Simulation summary

1. Rb2Au2ZrSe4 in C222: r2SCAN+rVV10 electric field gradient (EFG) V<sub>zz</sub> at rubidium nuclei -1.48 ×10²¹ V/m², asymmetry parameter η of the Rb EFG tensor 0.42, size of the Rb NMR quadrupolar coupling C<sub>Q</sub> 4.76 MHz, frequency of the uppermost Rb NQR line 2.45 MHz, electric field gradient (EFG) V<sub>zz</sub> at zirconium nuclei 1.38 ×10²¹ V/m², asymmetry parameter η of the Zr EFG tensor 0.02
2. trigonal MgIrAsO<sub>6</sub> in P-31c: r²SCAN electric field gradient (EFG) V<sub>zz</sub> at magnesium nuclei -0.21 ×10²¹ V/m², asymmetry parameter η of the Mg EFG tensor 0.00, size of the Mg NMR quadrupolar coupling C<sub>Q</sub> 1.03 MHz, frequency of the uppermost Mg NQR line 0.310 MHz, electric field gradient (EFG) V<sub>zz</sub> at arsenic nuclei 2.79 ×10²¹ V/m², asymmetry parameter η of the As EFG tensor 0.00
3. Hf2Ru5SiB2 in P4/mbm: r²SCAN electric field gradient (EFG) V<sub>zz</sub> at hafnium nuclei -13.4 ×10²¹ V/m², asymmetry parameter η of the Hf EFG tensor 0.01, size of the Hf NMR quadrupolar coupling C<sub>Q</sub> 1092 MHz, frequency of the uppermost Hf NQR line 234 MHz, electric field gradient (EFG) V<sub>zz</sub> at silicon nuclei 2.57 ×10²¹ V/m², asymmetry parameter η of the Si EFG tensor 0.00
4. triclinic NaTl<sub>2</sub>CuF<sub>8</sub> in P-1: r2SCAN+U electric field gradient (EFG) V<sub>zz</sub> at sodium nuclei -1.36 ×10²¹ V/m², asymmetry parameter η of the Na EFG tensor 1, size of the Na NMR quadrupolar coupling C<sub>Q</sub> 3.41 MHz, frequency of the uppermost Na NQR line 1.97 MHz, electric field gradient (EFG) V<sub>zz</sub> at thallium nuclei 6.25 ×10²¹ V/m², asymmetry parameter η of the Tl EFG tensor 0.65
5. tetragonal Sr<sub>2</sub>RuRhGe<sub>2</sub> in P-4m2: r²SCAN electric field gradient (EFG) V<sub>zz</sub> at strontium nuclei -1.24 ×10²¹ V/m², asymmetry parameter η of the Sr EFG tensor 0.14, size of the Sr NMR quadrupolar coupling C<sub>Q</sub> 9.16 MHz, frequency of the uppermost Sr NQR line 1.52 MHz, electric field gradient (EFG) V<sub>zz</sub> at ruthenium nuclei 1.89 ×10²¹ V/m², asymmetry parameter η of the Ru EFG tensor 0.00
6. tetragonal Y<sub>2</sub>Ni<sub>3</sub>RhGa<sub>4</sub> in P-4m2: r²SCAN electric field gradient (EFG) V<sub>zz</sub> at yttrium nuclei 2.06 ×10²¹ V/m², asymmetry parameter η of the Y EFG tensor 0.24, electric field gradient (EFG) V<sub>zz</sub> at rhodium nuclei 2.53 ×10²¹ V/m², asymmetry parameter η of the Rh EFG tensor 0.00
7. monoclinic Rb<sub>2</sub>CeThS<sub>4</sub> in P2/m: r2SCAN+rVV10 electric field gradient (EFG) V<sub>zz</sub> at thorium nuclei 11.5 ×10²¹ V/m², asymmetry parameter η of the Th EFG tensor 0.32, size of the Th NMR quadrupolar coupling C<sub>Q</sub> 862 MHz, frequency of the uppermost Th NQR line 254 MHz
8. orthorhombic Sr<sub>2</sub>Pd<sub>3</sub>Al<sub>5</sub> in Ibam: r²SCAN electric field gradient (EFG) V<sub>zz</sub> at strontium nuclei 0.84 ×10²¹ V/m², asymmetry parameter η of the Sr EFG tensor 0.71, size of the Sr NMR quadrupolar coupling C<sub>Q</sub> 6.16 MHz, frequency of the uppermost Sr NQR line 0.984 MHz
9. tetragonal VAgAu<sub>2</sub> in P4/mmm: r²SCAN electric field gradient (EFG) V<sub>zz</sub> at vanadium nuclei -0.75 ×10²¹ V/m², asymmetry parameter η of the V EFG tensor 0.00, size of the V NMR quadrupolar coupling C<sub>Q</sub> 0.941 MHz, frequency of the uppermost V NQR line 0.202 MHz, electric field gradient (EFG) V<sub>zz</sub> at silver nuclei 2.20 ×10²¹ V/m², asymmetry parameter η of the Ag EFG tensor 0.00
10. monoclinic CuMn<sub>3</sub>Br<sub>8</sub> in C2/m: r2SCAN+U+rVV10 electric field gradient (EFG) V<sub>zz</sub> at copper nuclei 16.7 ×10²¹ V/m², asymmetry parameter η of the Cu EFG tensor 0.03, size of the Cu NMR quadrupolar coupling C<sub>Q</sub> 88.6 MHz, frequency of the uppermost Cu NQR line 44.3 MHz
11. monoclinic Y<sub>3</sub>AgIn<sub>3</sub> in C2/m: r²SCAN electric field gradient (EFG) V<sub>zz</sub> at silver nuclei 6.37 ×10²¹ V/m², asymmetry parameter η of the Ag EFG tensor 0.03
12. rhombohedral Rb<sub>6</sub>SrBr<sub>8</sub> in R-3: r2SCAN+rVV10 electric field gradient (EFG) V<sub>zz</sub> at rubidium nuclei 1.38 ×10²¹ V/m², asymmetry parameter η of the Rb EFG tensor 0.98, size of the Rb NMR quadrupolar coupling C<sub>Q</sub> 4.46 MHz, frequency of the uppermost Rb NQR line 2.57 MHz, electric field gradient (EFG) V<sub>zz</sub> at strontium nuclei 0.188 ×10²¹ V/m², asymmetry parameter η of the Sr EFG tensor 0.00
13. hexagonal Hf<sub>3</sub>Pd<sub>2</sub>PtGa<sub>3</sub> in P-6: r²SCAN electric field gradient (EFG) V<sub>zz</sub> at gallium nuclei -3.58 ×10²¹ V/m², asymmetry parameter η of the Ga EFG tensor 0.94, size of the Ga NMR quadrupolar coupling C<sub>Q</sub> 14.8 MHz, frequency of the uppermost Ga NQR line 8.42 MHz
14. Sr2(SeO4)F2 in C2/c: r²SCAN electric field gradient (EFG) V<sub>zz</sub> at fluorine nuclei -1.46 ×10²¹ V/m², asymmetry parameter η of the F EFG tensor 0.78
15. triclinic C<sub>4</sub>H<sub>18</sub>Cl<sub>2</sub>CuN<sub>10</sub>O<sub>2</sub> in P-1: r2SCAN+rVV10 electric field gradient (EFG) V<sub>zz</sub> at copper nuclei -3.10 ×10²¹ V/m², asymmetry parameter η of the Cu EFG tensor 0.76, size of the Cu NMR quadrupolar coupling C<sub>Q</sub> 16.5 MHz, frequency of the uppermost Cu NQR line 9.02 MHz
16. orthorhombic CeYSe<sub>3</sub> in Cmcm: r2SCAN+rVV10 electric field gradient (EFG) V<sub>zz</sub> at yttrium nuclei -2.94 ×10²¹ V/m², asymmetry parameter η of the Y EFG tensor 0.19
17. Pd8Sb2As in C2/m: r²SCAN electric field gradient (EFG) V<sub>zz</sub> at antimony nuclei 3.52 ×10²¹ V/m², asymmetry parameter η of the Sb EFG tensor 0.14, size of the Sb NMR quadrupolar coupling C<sub>Q</sub> 46.3 MHz, frequency of the uppermost Sb NQR line 13.8 MHz, electric field gradient (EFG) V<sub>zz</sub> at arsenic nuclei -5.21 ×10²¹ V/m², asymmetry parameter η of the As EFG tensor 0.53
18. Ba3Pd7Sn2 in R-3m: r²SCAN electric field gradient (EFG) V<sub>zz</sub> at tin nuclei -12.1 ×10²¹ V/m², asymmetry parameter η of the Sn EFG tensor 0.00
19. monoclinic TiTaO<sub>4</sub> in Pc: r2SCAN+U electric field gradient (EFG) V<sub>zz</sub> at titanium nuclei 6.29 ×10²¹ V/m², asymmetry parameter η of the Ti EFG tensor 0.15, size of the Ti NMR quadrupolar coupling C<sub>Q</sub> 37.6 MHz, frequency of the uppermost Ti NQR line 8.03 MHz, electric field gradient (EFG) V<sub>zz</sub> at tantalum nuclei 15.8 ×10²¹ V/m², asymmetry parameter η of the Ta EFG tensor 0.45
20. cubic Fe<sub>2</sub>Al<sub>3</sub>Si in Fd-3m: r²SCAN electric field gradient (EFG) V<sub>zz</sub> at silicon nuclei -5.72 ×10²¹ V/m², asymmetry parameter η of the Si EFG tensor 0.00
21. orthorhombic Nd<sub>2</sub>WO<sub>6</sub> in P2<sub>1</sub>2<sub>1</sub>2<sub>1</sub>: r²SCAN electric field gradient (EFG) V<sub>zz</sub> at tungsten nuclei 13.6 ×10²¹ V/m², asymmetry parameter η of the W EFG tensor 0.66
22. tetragonal Ta<sub>4</sub>Rh<sub>5</sub> in I4/mmm: r²SCAN electric field gradient (EFG) V<sub>zz</sub> at tantalum nuclei 3.39 ×10²¹ V/m², asymmetry parameter η of the Ta EFG tensor 0.11, size of the Ta NMR quadrupolar coupling C<sub>Q</sub> 260 MHz, frequency of the uppermost Ta NQR line 55.6 MHz
23. Cs3H2I in P-3m1: r2SCAN+rVV10 electric field gradient (EFG) V<sub>zz</sub> at hydrogen nuclei -0.023 ×10²¹ V/m², asymmetry parameter η of the H EFG tensor 0.00, size of the H NMR quadrupolar coupling C<sub>Q</sub> 0.0016 MHz, frequency of the uppermost H NQR line 0.0012 MHz, electric field gradient (EFG) V<sub>zz</sub> at iodine nuclei 6.62 ×10²¹ V/m², asymmetry parameter η of the I EFG tensor 0.00
24. cubic Ba<sub>2</sub>HfZrO<sub>6</sub> in Fm-3m: r²SCAN electric field gradient (EFG) V<sub>zz</sub> at barium nuclei 0.00 ×10²¹ V/m², electric field gradient (EFG) V<sub>zz</sub> at hafnium nuclei 0.00 ×10²¹ V/m², electric field gradient (EFG) V<sub>zz</sub> at zirconium nuclei 0.00 ×10²¹ V/m², electric field gradient (EFG) V<sub>zz</sub> at oxygen nuclei -0.63 ×10²¹ V/m², asymmetry parameter η of the O EFG tensor 0.00, size of the O NMR quadrupolar coupling C<sub>Q</sub> 0.393 MHz